Calculated properties

formula	space group	method	result
Ru5Sn7	I4mm	r2SCAN	unit cell volume (Z = 2) 469.7 Å³; volume per atom 19.57 Å³
Sc2CoVO6	R3	r2SCAN	volume of the conventional unit cell (hexagonal axes, 30 atoms) 322.1 Å³
Co$_3$Fe$_2$Ni$_3$	#115	PBEsol	unit-cell volume 84.55 Å³; number of formula units Z 1
Gd$_2$O$_{31}$U$_{14}$	#42	r2SCAN+U	unit cell volume (188 atoms) 2634 Å³
CoFe$_6$Ni	#38	EAM (force field)	volume of the conventional unit cell (16 atoms) 185.4 Å³; volume per atom 11.59 Å³
AgBO$_4$Zn$_2$	#31	HSE06	unit-cell volume 169.3 Å³; number of formula units Z 2
CoGa$_3$	#136	RPBE	cell volume V (Z = 4) 261.4 Å³
Bi$_{39}$CdIn$_{39}$O	#6	r2SCAN+rVV10	unit-cell volume 2418 Å³; number of atoms in the cell 80; volume per atom 30.22 Å³
Fe$_3$Ge$_2$Mn$_3$	#166	SevenNet-l3i5 (machine-learned potential)	cell volume (hexagonal axes) 284.3 Å³; number of atoms in the cell 24
Cu$_2$IrTi	#129	r2SCAN	unit cell volume 107.3 Å³; number of formula units Z 2
AgCo$_4$Sc	#216	r2SCAN	volume of the conventional unit cell (24 atoms) 320.9 Å³
BrCuO$_2$Sr$_2$	#166	r2SCANh	volume of the conventional unit cell (hexagonal axes, 18 atoms) 399.4 Å³; volume per atom 22.19 Å³
As$_6$Ga$_2$InSb$_3$	#156	AM05	conventional cell volume (Z = 1) 355.4 Å³; volume per atom 29.61 Å³
La$_2$NiSiTe$_6$	#123	PBEsol	volume of the conventional unit cell 275.2 Å³; number of atoms in the cell 10
KIrSe2	P-3m1	PBEsol	cell volume (Z = 1) 90.97 Å³; volume per atom 22.74 Å³
Al$_2$La$_3$O$_9$Ti	#123	PBE	unit cell volume (15 atoms) 173.3 Å³
HgCd2S2Se	P3m1	PET-OMat-S (machine-learned potential)	volume of the conventional unit cell (Z = 1) 165.8 Å³
As$_2$InPSc$_2$	#187	PBEsol	unit-cell volume (6 atoms) 157.6 Å³
Mo$_2$RuSi$_6$	#164	PBEsol	conventional cell volume 136.4 Å³; number of formula units Z 1
Ga$_5$Mg	#8	r2SCAN	unit cell volume (Z = 2) 217.8 Å³; volume per atom 18.15 Å³
NbPt$_3$	#123	PBEsol	conventional cell volume (4 atoms) 61.72 Å³
zinc sulphate	#82	HSE06	unit cell volume 190.3 Å³; number of atoms in the cell 12
CaAgBiO4	I-4	PBEsol	conventional cell volume (14 atoms) 277.7 Å³
F$_3$Na$_8$O	#166	r2SCAN+rVV10	unit cell volume (hexagonal axes) 711.7 Å³; number of atoms in the cell 36
Ag$_2$PSbSr$_2$	#38	PBEsol	unit cell volume 301.1 Å³; number of formula units Z 2
cubic boron arsenide	-	PBEsol	unit cell volume (8 atoms) 109.3 Å³; volume per atom 13.66 Å³
CuYS2	P-4m2	PET-OMat-S (machine-learned potential)	unit cell volume (Z = 1) 93.20 Å³
Bi$_6$LiSe$_8$	#148	PET-OMAD-S (machine-learned potential)	unit cell volume (hexagonal axes, Z = 3) 1212 Å³
Cs2O	Pbcn	r2SCAN+rVV10	cell volume V (12 atoms) 365.8 Å³
NiO$_6$Sr$_2$V	#123	PBEsol	unit cell volume 109.3 Å³; number of atoms in the cell 10; volume per atom 10.93 Å³
Ta2Mo2WCrN6	Cm	r2SCAN	unit cell volume (Z = 2) 240.6 Å³
L12 Co$_3$V	-	PBEsol	unit-cell volume 41.97 Å³; number of formula units Z 1; volume per atom 10.49 Å³